When Ca2CdZn3 (R-3m) is calculated with DFT (r2SCAN), the unit cell volume (hexagonal axes) is 378.0 Å³, the number of formula units Z is 3 and the volume per atom is 21.00 Å³.